Calculated properties

[G₀W₀@HSE06] ZnInMoO4 (space group Imma), start: HSE06: HSE06+G0W0 band gap = 2.23 eV, G0W0/HSE06 lowest spin-allowed direct bandgap = 2.46 eV, CBM exchange splitting (G0W0, HSE06 starting point) = 0.00 eV, splitting between majority- and minority-spin valence band edges in HSE06-based G0W0 = 0.00 eV